Simulation summary

R-3m LiCoO2(10-14) on Fm-3m HoN(100), lattice match 2 by r2SCAN+rVV10 with HSE06 band edges (remark: 4f levels left out) → valence offset (film less substrate) -2.04 eV, conduction offset (film less substrate) 1.39 eV